Computed values

- SnSi5 (No. 119): PBEsol lowest optical phonon at the zone centre (negative if imaginary) 79.79 cm⁻¹